Compound; Symmetry; Method; Result
LuZrSb; #139; r2SCAN+rVV10; "cell volume 288.7 Å³; number of formula units Z 4; volume per atom 24.06 Å³"
ThTcCo; #74; DFT (r2SCAN); "cell volume (12 atoms) 217.1 Å³; volume per atom 18.09 Å³"
Ni4Sn3Bi; #8; DFT (PBEsol); "cell volume 275.4 Å³; number of atoms in the cell 16"
Ag2PdO2; #71; HSE06+D3; "cell volume 131.9 Å³; number of atoms in the cell 10"
Hf2Fe3Ge; #194; DFT (r2SCAN); "cell volume 175.2 Å³; number of atoms in the cell 12; volume per atom 14.60 Å³"
LuAlO3; #160; PET-OMat-S (machine-learned potential); cell volume (hexagonal axes, Z = 3) 171.6 Å³
BaGaH5; F-43m; DFT (r2SCAN); "cell volume 342.7 Å³; number of formula units Z 4; volume per atom 12.24 Å³"
FeCo3B4; Pm; DFT (r2SCAN); cell volume (Z = 1) 61.36 Å³
SrPt2GeAl; #119; MS0; "cell volume 196.8 Å³; number of formula units Z 2; volume per atom 19.68 Å³"
ScRuFe2O6; #146; DFT (PBE); "cell volume (hexagonal axes) 324.3 Å³; number of atoms in the cell 30"
NiInSn; #216; SevenNet-l3i5 (machine-learned potential); "cell volume 243.2 Å³; number of formula units Z 4"
Ca2PdPtGe4; #38; DFT (r2SCAN); "cell volume 308.6 Å³; number of atoms in the cell 16"
AlGa; #166; vdW-DF3-opt2; "cell volume (hexagonal axes) 103.8 Å³; number of atoms in the cell 6"
NaCdAcBr6; #163; r2SCAN+rVV10; cell volume (18 atoms) 597.1 Å³
Cs2Ac2Se3S; Pm; DFT (PBEsol); cell volume (8 atoms) 291.8 Å³
ScPd2B; P6222; DFT (r2SCAN); "cell volume 178.3 Å³; number of formula units Z 3"
BiSc2AlTe5; #156; r2SCAN+rVV10; "cell volume (Z = 2) 563.2 Å³; volume per atom 31.29 Å³"
Tl3NaS2; P-4m2; DFT (r2SCAN); "cell volume (6 atoms) 183.1 Å³; volume per atom 30.52 Å³"
ZnTiH6; Fm-3m; vdW-DF; "cell volume 387.0 Å³; number of formula units Z 4"
SnGe2Se3; Cm; SevenNet-l3i5 (machine-learned potential); "cell volume 309.7 Å³; number of atoms in the cell 12; volume per atom 25.81 Å³"
BeCu2Cl4; #121; DFT (r2SCAN); "cell volume (14 atoms) 280.8 Å³; volume per atom 20.06 Å³"
Pb2ZrRuO6; #38; DFT (PBEsol); "cell volume 266.5 Å³; number of atoms in the cell 20; volume per atom 13.32 Å³"
Ti3NbMoGa3; #99; DFT (PBEsol); cell volume (8 atoms) 125.7 Å³
HgO2; #205; r2SCAN+D4; "cell volume 163.8 Å³; number of atoms in the cell 12; volume per atom 13.65 Å³"
V6Sn2O; #225; PET-OMat-S (machine-learned potential); cell volume (Z = 4) 605.0 Å³
NiHf2O5; P-1; r2SCAN+U; cell volume (Z = 2) 187.8 Å³
K5Ti3O8; #2; r2SCAN+rVV10; "cell volume 291.7 Å³; number of atoms in the cell 16"
BaPtO3; #194; WC; cell volume (Z = 2) 151.5 Å³
LaZnIn; #186; DFT (r2SCAN); "cell volume (6 atoms) 154.8 Å³; volume per atom 25.80 Å³"
TaVSi2As2; #99; WC; cell volume (6 atoms) 90.31 Å³
In3Te4; #166; PBE+D3(BJ); "cell volume (hexagonal axes) 634.6 Å³; number of formula units Z 3"
BiSbTe3; #10; PET-OMat-S+D3(BJ) (machine-learned potential); "cell volume 329.7 Å³; number of formula units Z 2"